DFT results

Compound; Space group; Case; Method; Result
C6H8ClNO2; P-1; -; r2SCAN+rVV10; "electron density of states mass 7.3 m_e; effective density of conduction states at 300 K 5e+20 per cm³; distance to the next conduction band 0.05 eV; hole mass 2.6 m_e; hole density of states mass 3.0 m_e; effective density of valence states at 300 K 1.3e+20 per cm³"
EuAl3CmO7; Cmm2; -; r²SCAN; "electrons per atom (filled shells, Eu 5d) 0.8; band centre from the Fermi level (filled shells, Eu 5d) -6.56 eV; electrons per atom (filled shells, Eu 4f) 6.9; electrons per atom (filled shells, Al 3p) 0.7; band centre from the Fermi level (filled shells, Al 3p) -7.63 eV"
Hf3Mn2Ir; P4/mmm; Ni substituting for Mn, 1 in 8; r²SCAN; substitution energy -0.9 eV
Cu3La4Ru; Pmm2; -; PBEsol; "density of states within about 0.4 eV of the Fermi level 0.877 states/eV per atom; shear modulus (Hill average) 14.75 GPa; Young's modulus (Hill average) 40.78 GPa; Poisson's ratio (Hill average) 0.383; longitudinal speed of sound in a polycrystal 3.214 km/s; transverse speed of sound in a polycrystal 1.402 km/s"
AlB8NbSc2; P6/mmm; -; r²SCAN; "interband ε2 (3 eV) 11; interband ε2 (5 eV) 9.2"
NdTiO3; Pnma; at 300 K; r2SCAN+U; "lattice thermal conductivity 5.8 W/(m K); isotopically pure lattice thermal conductivity 5.9 W/(m K); lattice thermal conductivity in 100 nm grains 4.0 W/(m K); lattice thermal diffusivity 2.1 mm²/s; isochoric heat capacity 2.70 MJ/(m³ K); heat capacity weighted anharmonic linewidth percent of frequency 2.1"
Hf4In5Mn2; P2/m; -; r²SCAN; "electrons per atom (filled shells, In 5p) 2.2; band centre from the Fermi level (filled shells, In 5p) -3.07 eV"
LaO2SbSe; Cmcm; -; r²SCAN; "quadrupole coupling size (Sb) 309 MHz; highest NQR line (Sb) 92.4 MHz; field gradient Vzz (O) 5.41 ×10²¹ V/m²; field gradient's asymmetry (O) 0.82; quadrupole coupling size (O) 3.35 MHz; highest NQR line (O) 0.912 MHz"